Computed values

| compound | space group | functional | result |
|---|---|---|---|
| ordered Al0.75Ga0.25N | P3m1, trigonal | SevenNet-l3i5+D3(BJ) (machine-learned potential) | volume of the unit cell 170.8 Å³; number of atoms in the cell 16 |
| WMo2STe3Se2 | Cm | r2SCAN+rVV10 | volume of the unit cell (18 atoms) 418.7 Å³ |